Cs2LiGaCl6 in No. 164; HSE06; calculated least direct gap 4.91 eV; calculated band gap with spin-orbit coupling 4.90 eV
C7H6N4O4 in No. 2; HSE06; calculated least direct gap 2.10 eV; calculated band gap with spin-orbit coupling 2.04 eV